1. GeSi2 (P-3m1): r2SCAN unit-cell volume 126.2 Å³, number of formula units Z 2, volume per atom 21.04 Å³
2. Hf4V (C2/m): MACE-MPA-0 (machine-learned potential) unit-cell volume (10 atoms) 206.2 Å³
3. anglesite (PbSO4) (Pnma): AM05 unit-cell volume (Z = 4) 327.1 Å³, volume per atom 13.63 Å³
4. TlBS2 (R-3m): r2SCAN+rVV10 unit-cell volume (hexagonal axes, 72 atoms) 1474 Å³, volume per atom 20.47 Å³
5. ScNiRh2B (P4/mmm): r2SCAN unit-cell volume (5 atoms) 64.80 Å³, volume per atom 12.96 Å³
6. SnCu2SbBi2 (Cm): BEEF-vdW unit-cell volume (12 atoms) 311.7 Å³
7. Au2In (Cmc21): HISS (remark: doubtful: it relaxed to a cell whose proportions differ from the given one's by over 8%) unit-cell volume 235.3 Å³, number of atoms in the cell 12
8. Ag8Sn (I4/mmm): MS-B86bl unit-cell volume 320.0 Å³, number of atoms in the cell 18